When CaSe$_{2}$O$_{6}$ in P2$_{1}$/c, monoclinic (ion: Cu, by: interstitial, directions: 1) is calculated with r²SCAN (on a learned potential's structures, which DFT didn't relax again where its forces were small, with any size correction from that potential's own relaxations), the migration energy E$_{m}$ of Cu_i along the easiest route is 0.655 eV.
We ran r²SCAN+U (on a learned potential's structures, which DFT didn't relax again where its forces were small, with any size correction from that potential's own relaxations) on Ni$_{7}$Al$_{2}$O$_{10}$ in Pmma, orthorhombic and found that its migration energy E$_{m}$ of Cu_i along the easiest route is 3.11 eV.
We ran r²SCAN (on a learned potential's structures, which DFT didn't relax again where its forces were small, with any size correction from that potential's own relaxations) on gadolinium disilicate (Gd$_{2}$Si$_{2}$O$_{7}$) in Pnma, orthorhombic (ion: Cu, by: interstitial, directions: 1) and found that its migration energy E$_{m}$ of Cu_i along the easiest route is 1.60 eV.